NaCl-type zinc(II) sulfide by DFT-r2SCAN (remark: doubtful: it includes the strain energy of another functional's geometry) → E − EZB 325.6 meV atom⁻¹
wurtzite indium(III) antimonide, relaxed from Cmc2_1 by DFT-PBE → E − EZB 12.06 meV atom⁻¹